DFT results

AgAuZnSiTe4 (I-4, tetragonal) by rev-vdW-DF2 -> heat of formation -0.04 eV/atom
chalcopyrite CuGaSe2 by revTPSS -> heat of formation -0.39 eV/atom; vs experiment: formation enthalpy -316.6 kJ/mol
skutterudite CeRu4Sb12 by r2SCAN+D4 -> heat of formation -0.41 eV/atom
Ti6AuGa5 (Immm, orthorhombic) by r2SCAN+SOC (remark: doubtful: it includes the strain energy of another functional's geometry) -> heat of formation -0.53 eV/atom
Sr2ScO3I (P4/nmm, tetragonal) by r2SCAN+rVV10 -> heat of formation -3.17 eV/atom
MgAuGa5 (P4/mmm, tetragonal) by r2SCAN meta-GGA -> heat of formation -0.04 eV/atom
WPd3 (Pmmn, orthorhombic) by HSE06 hybrid DFT (remark: doubtful: it includes the strain energy of another functional's geometry) -> heat of formation -0.07 eV/atom
Ni3P (I-4), on the r2SCAN structure by RPA -> heat of formation -0.36 eV/atom; vs experiment: formation enthalpy -47.83 kcal/mol (298 K)
CrRu2Ni9 (P4/mmm, tetragonal) by DFT-LDA (remark: doubtful: it includes the strain energy of another functional's geometry) -> heat of formation 0.17 eV/atom
SnTiSSe3 (Pm, monoclinic) by rev-vdW-DF2 -> heat of formation -0.75 eV/atom
La4IrS3 (I4/mmm) by r2SCAN+rVV10 -> heat of formation -1.99 eV/atom
BaAu2InSn (I-4m2, tetragonal) by HSE06 hybrid DFT -> heat of formation -0.57 eV/atom
Ta2WB6 (R-3m, rhombohedral) by WC -> heat of formation -0.49 eV/atom
Ag3TeSe3Br (R3m) by r2SCAN+rVV10 -> heat of formation -0.15 eV/atom
K4Ni3O6 (P1, triclinic) by r2SCAN+U -> heat of formation -1.31 eV/atom
Zr2InN0.5C0.5 (P6_3/mmc, hexagonal), random alloy by r2SCAN meta-GGA -> heat of formation -1.04 eV/atom
SbSiTe4 (P-1, triclinic) by r2SCAN+rVV10 -> heat of formation -0.10 eV/atom
ordered Pt3Sn0.5Ge0.5 (P4/mmm, tetragonal) by r2SCAN meta-GGA -> heat of formation -0.30 eV/atom
Ni5Pt2 (P4/mmm, tetragonal) by r2SCAN meta-GGA -> heat of formation -0.09 eV/atom
TaIrSn (F-43m, cubic) by PET-OMAD-S (machine-learned potential) -> heat of formation -0.49 eV/atom
Na3Sr2TaO6 (Fddd) by r2SCAN meta-GGA -> heat of formation -2.65 eV/atom
ScAg5Si (P4/mmm, tetragonal) by HSE06 hybrid DFT (remark: doubtful: it includes the strain energy of another functional's geometry) -> heat of formation 0.08 eV/atom
Mg2Pt3Al5 (Cmc2_1, orthorhombic) by r2SCAN meta-GGA -> heat of formation -0.80 eV/atom
Hf2WC3 (P-3m1, trigonal) by LAK (remark: doubtful: it includes the strain energy of another functional's geometry) -> heat of formation -0.68 eV/atom
γ'-MoC (P6_3/mmc, hexagonal) by HSE06+D3 -> heat of formation 0.10 eV/atom; vs experiment: MoC (phase not stated): formation enthalpy -2 kcal/mol (298 K)
ordered Si0.5Ge0.5O2 (I4_1/a, tetragonal) by rVV10 -> heat of formation -2.11 eV/atom
YInBi2 (P4/mmm, tetragonal) by r2SCAN+rVV10 -> heat of formation -0.44 eV/atom
MgGa2 (P6/mmm, hexagonal) by HSE06 hybrid DFT -> heat of formation -0.11 eV/atom; vs experiment: MgGa2 (phase not stated): formation enthalpy -27.72 kJ/mol (derived from measured fusion and liquid mixing enthalpies, fusion and mixing calorimetry)
baryte (BaSO4) by PBE+D3 -> heat of formation -2.33 eV/atom; vs experiment: formation enthalpy -1473.2 kJ/mol (baryte)
Hf3NiN (Cmcm, orthorhombic) by optPBE-vdW -> heat of formation -1.07 eV/atom
ordered Mg0.5Cd0.5SiSbAs (C2, monoclinic) by mBEEF -> heat of formation -0.14 eV/atom
Ag5Cu3 (P2/m, monoclinic) by DFT-LDA (remark: doubtful: it includes the strain energy of another functional's geometry) -> heat of formation 0.09 eV/atom